DFT results

Ba2SrCaTe4 (space group P2/m) by DFT (PBEsol) → bulk modulus B 35 GPa
Al₃As₂P (space group P3m1, #156) by DFT (PBEsol) → effective mass of electrons 0.31 m0
C20H8I2Mn2O8S2 (space group P-1) by DD-RSH-CAM+SOC → computed direct gap E_g,dir 4.520 eV
C₄H₂N₃O₄Rb (space group P2₁/c, #14) by r2SCAN+rVV10 → N 2p orbital occupancy per atom 3.3, normalized first moment of the occupied N 2p projected density of states about the VBM -4.28 eV, H 1s orbital occupancy per atom 0.5, normalized first moment of the occupied H 1s projected density of states about the VBM -8.41 eV
Pb3Ti2O7 (space group I4/mmm) by r2SCAN meta-GGA (remark: has imaginary modes) → electronic dielectric constant 7.39, refractive index 2.72, n_max − n_min 0.062, sub-bandgap reflectance 0.214, high-frequency polarizability α_∞ 25.9 Å³ per formula unit, highest polar longitudinal optical phonon frequency 645 cm⁻¹
Ba3Hf2ZrO9 (space group P-3m1) by r2SCAN meta-GGA → elastic stiffness constant C11 306 GPa, elastic stiffness constant C12 95.3 GPa, elastic stiffness constant C13 104 GPa, elastic stiffness constant C33 297 GPa, elastic stiffness constant C44 114 GPa, elastic stiffness constant C14 -12.7 GPa
VPd4Al (space group P4/mmm) by r2SCAN with spin–orbit coupling → magnetic anisotropy energy density 0.18 MJ/m³, magnetocrystalline anisotropy energy 0.097 meV per magnetic atom
Ca₃Ge₂Zn (space group Pnma, #62) by r2SCAN meta-GGA → enthalpy of formation -0.64 eV/atom
delta-AuSn (space group P6₃/mmc, #194), isolated Ba solute atom by r2SCAN meta-GGA (remark: it replaces Sn; with a chemical potential of -0.26 eV for the replaced atom) → impurity solution energy relative to its pure element -1.07 eV
Ba₃Nb₂O₈ (space group R3̄, #148) by r2SCAN with the gap of HSE06, with independent particles → maximum principal long-wavelength index of refraction 1.93, single-oscillator energy E_0 9.9 eV
Ga₆ScY (space group P4/mmm, #123) by DFT-LDA → V/N 17.0 Å3/atom
AgAl7 (space group Cmmm) by r2SCAN meta-GGA → V/N 16.2 Å3/atom